We ran DFT-PBEsol on Ca$_3$PdGa$_3$Sn$_2$ (P$\bar{6}$2m, No. 189) and found that its cell volume is 199.5 Å³ and its number of atoms in the cell is 9.
When YFe$_2$GeSi (I4mm, No. 107) is calculated with PET-OMat-S (machine-learned potential), the unit cell volume is 154.7 Å³ and the number of atoms in the cell is 10.
We ran DFT-r2SCAN on Ga$_6$Se$_3$S$_2$ (R$\bar{3}$m, No. 166) and found that its unit cell volume (hexagonal axes) is 685.0 Å³ and its number of formula units Z is 3.
We ran SevenNet-0 (machine-learned potential) on RbClF2 (R-3m) (remark: doubtful: it relaxed to a cell whose proportions differ from the given one's by over 8%) and found that its volume of the unit cell (hexagonal axes, 12 atoms) is 328.7 Å³.
We ran DFT-r2SCAN on Ti$_6$BP$_2$ (P$\bar{6}$2m, No. 189) and found that its conventional cell volume (Z = 1) is 125.7 Å³.
We ran DFT-PBEsol on LuSbO$_4$ (P2$_1$/c, No. 14) and found that its cell volume is 290.8 Å³, its number of formula units Z is 4 and its volume per atom is 12.12 Å³.
When Li$_4$NiSn$_4$O$_{12}$ (I2$_1$2$_1$2$_1$, No. 24) is calculated with DFT-r2SCAN, the conventional cell volume (84 atoms) is 959.3 Å³ and the volume per atom is 11.42 Å³.
We ran DFT-HSE06 on Y$_3$Tl (Pm$\bar{3}$m, No. 221) and found that its unit cell volume is 116.2 Å³ and its number of formula units Z is 1.
When Ge11Si (P3m1) is calculated with DFT (LDA), the cell volume V is 264.9 Å³, the number of atoms in the cell is 12 and the volume per atom is 22.07 Å³.
When BaScO$_6$I (P312, No. 149) is calculated with DFT-PBEsol, the unit-cell volume is 140.6 Å³ and the number of atoms in the cell is 9.
We ran r2SCAN+D3(BJ) on CsRb$_2$LiF$_4$ (Imm2, No. 44) and found that its volume of the conventional unit cell is 317.4 Å³, its number of formula units Z is 2 and its volume per atom is 19.84 Å³.
We ran SG4 on Ti$_4$Co (I4/m, No. 87) and found that its cell volume V is 148.8 Å³ and its number of atoms in the cell is 10.
We ran r2SCAN+D4 on C14H20AgF12N2O2 (P2/c) and found that its volume of the unit cell (Z = 2) is 986.1 Å³.
When Sc$_4$Se$_3$S (Pm$\bar{3}$m, No. 221) is calculated with DFT-r2SCAN, the unit cell volume is 157.9 Å³ and the number of atoms in the cell is 8.
When In$_5$AlSb$_3$As$_3$ (P3m1, No. 156) is calculated with DFT-r2SCAN, the unit cell volume is 369.5 Å³, the number of atoms in the cell is 12 and the volume per atom is 30.79 Å³.
When wurtzite mercury selenide (P6$_3$mc, No. 186) is calculated with vdW-DF2, the unit cell volume (Z = 2) is 127.8 Å³.
We ran DFT-PBEsol on CoIr$_3$Si$_4$ (Pm, No. 6) and found that its volume of the conventional unit cell is 106.7 Å³ and its number of formula units Z is 1.
We ran DFT-PBEsol on KIBr2 (R-3m) and found that its unit-cell volume (hexagonal axes) is 420.3 Å³, its number of formula units Z is 3 and its volume per atom is 35.02 Å³.
When Zr$_4$PN$_3$ (Pm$\bar{3}$m, No. 221) is calculated with DFT (LDA), the volume of the conventional unit cell (8 atoms) is 104.8 Å³.
When KLaSn$_2$O$_6$ (Fm$\bar{3}$m, No. 225) is calculated with LDA+U, the volume of the conventional unit cell (Z = 4) is 515.6 Å³.
We ran r2SCAN+rVV10 on bismuth selenochloride (BiSeCl) (Pnma, No. 62) and found that its cell volume is 324.0 Å³ and its number of formula units Z is 4.
We ran SevenNet-0 (machine-learned potential) on Sr$_4$Cd$_4$SiGe$_3$ (I4mm, No. 107) and found that its unit cell volume (24 atoms) is 642.5 Å³.
We ran optB86b-vdW on Cs$_2$HgSn$_3$Se$_8$ (P2$_1$2$_1$2$_1$, No. 19) and found that its conventional cell volume is 1860 Å³ and its number of formula units Z is 4.
We ran DFT-PBEsol on EuFe$_5$ (P6/mmm, No. 191) and found that its cell volume (Z = 1) is 82.24 Å³.